Computed values

When Pnnm CuSe2(010)/I4/m Ti4O5(101) is calculated with r²SCAN+rVV10, the interfacial work of separation is 3.68 J m-2, the minimum atom–atom distance between film and substrate is 2.39 Å and the contact potential across the interface is 1.79 eV.
We ran r²SCAN+rVV10 on Fd-3m LaRh2(111)/Cmc21 Si2N2O(110) (remark: this method failed a lab check: work of separation) and found that its interfacial work of separation is 2.96 J m-2.
We ran r²SCAN+rVV10 on Cmc21 SrBi2Ta2O9(100)/Pa-3 FeS2(100) and found that its interfacial work of separation is 1.72 J m-2, its minimum atom–atom distance between film and substrate is 2.05 Å and its dipole potential step across the interface is 0.78 eV.
When the Sr(111)/LaAlO3(11−20) (rhombohedral perovskite structure) interface is calculated with r²SCAN+rVV10 (remark: this method failed its lab check), the interfacial work of separation is 1.10 J m-2, the work of adhesion (lesser of the work of separation and twice the metal surface energy) is 0.86 J m-2 and the contact angle θ is 0 degrees.
We ran r²SCAN+rVV10 on Pmmn Ag3Sn(100)/Pm-3m RbMnF3(111) (remark: this method failed a lab check: work of separation) and found that its interfacial work of separation is 0.55 J m-2.
We ran r²SCAN+rVV10 on Fm-3m K2SiF6(111)/R3m Sb2TeSe2(0001) and found that its interfacial work of separation is 0.19 J m-2 and its minimum atom–atom distance between film and substrate is 3.43 Å.
We ran r²SCAN+rVV10 on P-3m1 BaMg2P2(0001) on F-43m CdSe(111)A and found that its interfacial work of separation is 1.14 J m-2, its minimum atom–atom distance between film and substrate is 2.66 Å and its dipole potential step across the interface is -0.66 eV.
When Al3Sc(111) on B-ended VB2(0001) (aluminium diboride structure) is calculated with r²SCAN+rVV10, the interfacial work of separation is 3.28 J m-2, the work of adhesion (lesser of the work of separation and twice the metal surface energy) is 3.00 J m-2, the contact angle θ is 0 degrees and the equilibrium interface separation deq is 1.83 Å.